Calculated properties

formula; symmetry; theory; remark; result
SiSn; C222, #21; DFT-PBE; -; "cell volume V 704.0 Å³; number of formula units Z 16"
GaInCr2O6; Pm, #6; BEEF-vdW; doubtful: the cells may differ in a second way, such as a distortion that only some of them made, so their differences needn't come from the stated change; "cell volume 113.5 Å³; number of formula units Z 1; volume per atom 11.35 Å³"
Sr3SeTe2; P-3m1, #164; WC; -; "unit-cell volume (6 atoms) 204.7 Å³; volume per atom 34.11 Å³"
Sn5Ge4Si; R3m; DFT (LDA); -; "cell volume (hexagonal axes) 813.1 Å³; number of atoms in the cell 30"